Computed values

We ran DFT-r2SCAN on KGeH₃ in No. 11 and found that its principal component of the electric field gradient at the potassium site is -0.72 ×10²¹ V/m², its asymmetry parameter of the electric field gradient at K is 0.09, its unsigned quadrupole coupling constant (QCC) of K is 1.05 MHz, its highest ν_NQR(K) is 0.524 MHz, its principal component of the electric field gradient at the germanium site is -14.6 ×10²¹ V/m² and its asymmetry parameter of the electric field gradient at Ge is 0.08.
When CaSb₂ in No. 63 is calculated with r2SCAN+rVV10, the principal component of the electric field gradient at the calcium site is 0.64 ×10²¹ V/m², the asymmetry parameter of the electric field gradient at Ca is 0.90, the unsigned quadrupole coupling constant (QCC) of Ca is 0.635 MHz and the highest ν_NQR(Ca) is 0.124 MHz.
We ran DFT-r2SCAN on TaNd₃O₇ in No. 63 and found that its principal component of the electric field gradient at the tantalum site is 29.3 ×10²¹ V/m², its asymmetry parameter of the electric field gradient at Ta is 0.48, its unsigned quadrupole coupling constant (QCC) of Ta is 2249 MHz and its highest ν_NQR(Ta) is 470 MHz.
We ran DFT-r2SCAN on SnGa₂Y₂ in No. 65 and found that its principal component of the electric field gradient at the yttrium site is -1.30 ×10²¹ V/m², its asymmetry parameter of the electric field gradient at Y is 0.44, its principal component of the electric field gradient at the gallium site is 5.18 ×10²¹ V/m², its asymmetry parameter of the electric field gradient at Ga is 0.54, its unsigned quadrupole coupling constant (QCC) of Ga is 21.4 MHz and its highest ν_NQR(Ga) is 11.2 MHz.
We ran DFT-r2SCAN on TiNbWZn in P4mm and found that its principal component of the electric field gradient at the titanium site is 0.69 ×10²¹ V/m², its asymmetry parameter of the electric field gradient at Ti is 0.00, its unsigned quadrupole coupling constant (QCC) of Ti is 4.15 MHz, its highest ν_NQR(Ti) is 0.889 MHz, its principal component of the electric field gradient at the niobium site is 4.24 ×10²¹ V/m² and its asymmetry parameter of the electric field gradient at Nb is 0.00.
We ran DFT-r2SCAN on In₂RhNiLa₆ in No. 2 and found that its principal component of the electric field gradient at the nickel site is -10.2 ×10²¹ V/m², its asymmetry parameter of the electric field gradient at Ni is 0.31, its unsigned quadrupole coupling constant (QCC) of Ni is 39.9 MHz, its highest ν_NQR(Ni) is 20.3 MHz, its principal component of the electric field gradient at the rhodium site is 2.68 ×10²¹ V/m² and its asymmetry parameter of the electric field gradient at Rh is 0.32.
We ran DFT-r2SCAN on La2Rh6SnB in R-3m and found that its principal component of the electric field gradient at the tin site is -17.9 ×10²¹ V/m², its asymmetry parameter of the electric field gradient at Sn is 0.00, its principal component of the electric field gradient at the boron site is -0.06 ×10²¹ V/m², its asymmetry parameter of the electric field gradient at B is 0.00, its unsigned quadrupole coupling constant (QCC) of B is 0.057 MHz and its highest ν_NQR(B) is 0.029 MHz.
We ran DFT-r2SCAN on PtRhCrV in No. 119 and found that its principal component of the electric field gradient at the vanadium site is 2.73 ×10²¹ V/m², its asymmetry parameter of the electric field gradient at V is 0.00, its unsigned quadrupole coupling constant (QCC) of V is 3.43 MHz, its highest ν_NQR(V) is 0.735 MHz, its principal component of the electric field gradient at the chromium site is -1.60 ×10²¹ V/m² and its asymmetry parameter of the electric field gradient at Cr is 0.00.
We ran DFT-r2SCAN on MnNb4C2S4 in P2/m and found that its principal component of the electric field gradient at the manganese site is -2.25 ×10²¹ V/m², its asymmetry parameter of the electric field gradient at Mn is 0.71, its unsigned quadrupole coupling constant (QCC) of Mn is 18.0 MHz and its highest ν_NQR(Mn) is 4.98 MHz.
We ran DFT-r2SCAN on Sc2Ir5AlB2 in P4/mbm and found that its principal component of the electric field gradient at the scandium site is -1.16 ×10²¹ V/m², its asymmetry parameter of the electric field gradient at Sc is 0.71, its unsigned quadrupole coupling constant (QCC) of Sc is 6.19 MHz, its highest ν_NQR(Sc) is 1.26 MHz, its principal component of the electric field gradient at the aluminum site is 1.27 ×10²¹ V/m² and its asymmetry parameter of the electric field gradient at Al is 0.00.
When ZnSr₃Ge₂ in No. 62 is calculated with DFT-r2SCAN, the principal component of the electric field gradient at the zinc site is 9.63 ×10²¹ V/m², the asymmetry parameter of the electric field gradient at Zn is 0.04, the unsigned quadrupole coupling constant (QCC) of Zn is 28.4 MHz and the highest ν_NQR(Zn) is 8.52 MHz.
When Zr₇Sc in No. 225 is calculated with DFT-r2SCAN, the principal component of the electric field gradient at the scandium site is 0.00 ×10²¹ V/m².
When IrSr₂O₄ in No. 139 is calculated with DFT-r2SCAN, the principal component of the electric field gradient at the strontium site is -3.44 ×10²¹ V/m², the asymmetry parameter of the electric field gradient at Sr is 0.00, the unsigned quadrupole coupling constant (QCC) of Sr is 25.4 MHz and the highest ν_NQR(Sr) is 4.23 MHz.
When UCaSr₂S₆ in No. 14 is calculated with r2SCAN+rVV10, the principal component of the electric field gradient at the strontium site is -3.63 ×10²¹ V/m², the asymmetry parameter of the electric field gradient at Sr is 0.63, the unsigned quadrupole coupling constant (QCC) of Sr is 26.8 MHz, the highest ν_NQR(Sr) is 4.32 MHz, the principal component of the electric field gradient at the calcium site is 0.63 ×10²¹ V/m² and the asymmetry parameter of the electric field gradient at Ca is 0.67.
When ScZnCaNaSi₄O₁₂ in No. 5 is calculated with DFT-r2SCAN, the principal component of the electric field gradient at the scandium site is 1.18 ×10²¹ V/m², the asymmetry parameter of the electric field gradient at Sc is 0.94, the unsigned quadrupole coupling constant (QCC) of Sc is 6.28 MHz and the highest ν_NQR(Sc) is 1.22 MHz.
We ran DFT-r2SCAN on CoTiSc in No. 129 and found that its principal component of the electric field gradient at the scandium site is 0.07 ×10²¹ V/m², its asymmetry parameter of the electric field gradient at Sc is 0.00, its unsigned quadrupole coupling constant (QCC) of Sc is 0.392 MHz, its highest ν_NQR(Sc) is 0.084 MHz, its principal component of the electric field gradient at the titanium site is 1.61 ×10²¹ V/m² and its asymmetry parameter of the electric field gradient at Ti is 0.00.
When NbCs₅S₄F₂ in No. 38 is calculated with r2SCAN+rVV10, the principal component of the electric field gradient at the niobium site is 1.63 ×10²¹ V/m², the asymmetry parameter of the electric field gradient at Nb is 0.58, the unsigned quadrupole coupling constant (QCC) of Nb is 12.6 MHz, the highest ν_NQR(Nb) is 2.04 MHz, the principal component of the electric field gradient at the fluorine site is -0.22 ×10²¹ V/m² and the asymmetry parameter of the electric field gradient at F is 0.96.
We ran r2SCAN+rVV10 on AuTl₂KO₂ in No. 58 and found that its principal component of the electric field gradient at the oxygen site is 8.23 ×10²¹ V/m², its asymmetry parameter of the electric field gradient at O is 0.24, its unsigned quadrupole coupling constant (QCC) of O is 5.10 MHz and its highest ν_NQR(O) is 1.51 MHz.
We ran DFT-r2SCAN on NiLaC in No. 131 and found that its principal component of the electric field gradient at the lanthanum site is -15.0 ×10²¹ V/m², its asymmetry parameter of the electric field gradient at La is 0.00, its unsigned quadrupole coupling constant (QCC) of La is 74.7 MHz, its highest ν_NQR(La) is 16.0 MHz, its principal component of the electric field gradient at the nickel site is -4.89 ×10²¹ V/m² and its asymmetry parameter of the electric field gradient at Ni is 0.41.
When TaVGaC in P63mc is calculated with DFT-r2SCAN, the principal component of the electric field gradient at the tantalum site is 12.9 ×10²¹ V/m², the asymmetry parameter of the electric field gradient at Ta is 0.00, the unsigned quadrupole coupling constant (QCC) of Ta is 989 MHz, the highest ν_NQR(Ta) is 212 MHz, the principal component of the electric field gradient at the vanadium site is 0.39 ×10²¹ V/m² and the asymmetry parameter of the electric field gradient at V is 0.00.
We ran DFT-r2SCAN on LaMgNi2 in P63/mmc and found that its principal component of the electric field gradient at the lanthanum site is -2.94 ×10²¹ V/m², its asymmetry parameter of the electric field gradient at La is 0.00, its unsigned quadrupole coupling constant (QCC) of La is 14.7 MHz, its highest ν_NQR(La) is 3.14 MHz, its principal component of the electric field gradient at the magnesium site is 3.06 ×10²¹ V/m² and its asymmetry parameter of the electric field gradient at Mg is 0.00.
When PbCaGeO₅ in No. 15 is calculated with DFT-r2SCAN, the principal component of the electric field gradient at the germanium site is 2.75 ×10²¹ V/m², the asymmetry parameter of the electric field gradient at Ge is 0.84, the unsigned quadrupole coupling constant (QCC) of Ge is 13.0 MHz and the highest ν_NQR(Ge) is 2.04 MHz.
When pseudobrookite-type TiGa₂O₅ is calculated with DFT-r2SCAN, the principal component of the electric field gradient at the gallium site is -6.01 ×10²¹ V/m², the asymmetry parameter of the electric field gradient at Ga is 0.99, the unsigned quadrupole coupling constant (QCC) of Ga is 24.9 MHz, the highest ν_NQR(Ga) is 14.3 MHz, the principal component of the electric field gradient at the titanium site is 0.39 ×10²¹ V/m² and the asymmetry parameter of the electric field gradient at Ti is 0.68.
When Ti₂BiRbO₆ in No. 15 is calculated with DFT-r2SCAN, the principal component of the electric field gradient at the rubidium site is 5.06 ×10²¹ V/m², the asymmetry parameter of the electric field gradient at Rb is 0.80, the unsigned quadrupole coupling constant (QCC) of Rb is 16.3 MHz, the highest ν_NQR(Rb) is 9.00 MHz, the principal component of the electric field gradient at the bismuth site is -47.5 ×10²¹ V/m² and the asymmetry parameter of the electric field gradient at Bi is 0.21.
When WCaSr₂O₆ in No. 87 is calculated with DFT-r2SCAN, the principal component of the electric field gradient at the strontium site is -8.51 ×10²¹ V/m², the asymmetry parameter of the electric field gradient at Sr is 0.00, the unsigned quadrupole coupling constant (QCC) of Sr is 62.7 MHz, the highest ν_NQR(Sr) is 10.5 MHz, the principal component of the electric field gradient at the calcium site is -0.54 ×10²¹ V/m² and the asymmetry parameter of the electric field gradient at Ca is 0.00.
When MnCsSbSe₃ in No. 36 is calculated with r2SCAN+rVV10, the principal component of the electric field gradient at the cesium site is 6.39 ×10²¹ V/m², the asymmetry parameter of the electric field gradient at Cs is 0.26, the unsigned quadrupole coupling constant (QCC) of Cs is 0.530 MHz, the highest ν_NQR(Cs) is 0.113 MHz, the principal component of the electric field gradient at the manganese site is -3.01 ×10²¹ V/m² and the asymmetry parameter of the electric field gradient at Mn is 0.02.
When W₂ScYN₆ in No. 15 is calculated with DFT-r2SCAN, the principal component of the electric field gradient at the tungsten site is 21.7 ×10²¹ V/m² and the asymmetry parameter of the electric field gradient at W is 0.38.
We ran r2SCAN+rVV10 on SnYRbCl₆ in No. 149 and found that its principal component of the electric field gradient at the rubidium site is 0.36 ×10²¹ V/m², its asymmetry parameter of the electric field gradient at Rb is 0.00, its unsigned quadrupole coupling constant (QCC) of Rb is 1.17 MHz, its highest ν_NQR(Rb) is 0.585 MHz, its principal component of the electric field gradient at the yttrium site is 0.28 ×10²¹ V/m² and its asymmetry parameter of the electric field gradient at Y is 0.00.
When AgRbH₂Br₄ in No. 23 is calculated with r2SCAN+rVV10, the principal component of the electric field gradient at the rubidium site is 2.44 ×10²¹ V/m², the asymmetry parameter of the electric field gradient at Rb is 0.29, the unsigned quadrupole coupling constant (QCC) of Rb is 7.87 MHz, the highest ν_NQR(Rb) is 3.99 MHz, the principal component of the electric field gradient at the silver site is 6.83 ×10²¹ V/m² and the asymmetry parameter of the electric field gradient at Ag is 0.51.
When Tc₂FeO₈ in No. 12 is calculated with r2SCAN+rVV10, the principal component of the electric field gradient at the iron site is 5.45 ×10²¹ V/m², the asymmetry parameter of the electric field gradient at Fe is 0.72, the principal component of the electric field gradient at the technetium site is 3.08 ×10²¹ V/m², the asymmetry parameter of the electric field gradient at Tc is 0.23, the unsigned quadrupole coupling constant (QCC) of Tc is 9.59 MHz and the highest ν_NQR(Tc) is 1.59 MHz.
When IrCuSiS₄ in No. 74 is calculated with DFT-r2SCAN, the principal component of the electric field gradient at the copper site is 0.34 ×10²¹ V/m², the unsigned quadrupole coupling constant (QCC) of Cu is 1.83 MHz, the highest ν_NQR(Cu) is 0.917 MHz, the principal component of the electric field gradient at the silicon site is -2.41 ×10²¹ V/m² and the asymmetry parameter of the electric field gradient at Si is 0.08.
When Au₄Ta in No. 139 is calculated with DFT-r2SCAN, the principal component of the electric field gradient at the tantalum site is 12.8 ×10²¹ V/m², the asymmetry parameter of the electric field gradient at Ta is 0.00, the unsigned quadrupole coupling constant (QCC) of Ta is 985 MHz and the highest ν_NQR(Ta) is 211 MHz.